orthorhombic cesium gold titanium sulfide Cs<sub>2</sub>Au<sub>2</sub>TiS<sub>4</sub> (space group C222) was studied in PET-MAD-S 1.6 (machine-learned potential), where its conventional cell volume equals 488.8 Å³ and its number of formula units Z equals 2.